DFT results

VRuRhIr (Pmmm, orthorhombic) | DFT-r2SCAN | highest NQR transition frequency for Ru: 4.10 MHz | Vzz(Rh): -1.78 ×10²¹ V/m² | (Vxx − Vyy)/Vzz at the Rh site: 0.68